DFT (r2SCAN) predicts that Ta2V3Al (R-3m, rhombohedral) has a bulk modulus of 193 GPa.
DFT (r2SCAN) gives Y3Sc4Ir4 (Immm, orthorhombic) a bulk modulus of 109 GPa.
DFT (r2SCAN) predicts that antipovite (Cu5O2(PO4)2) has a bulk modulus of 76 GPa.
MACE-MPA-0 (machine-learned potential) predicts that RuNiCu (P3m1, trigonal) has a bulk modulus of 198 GPa.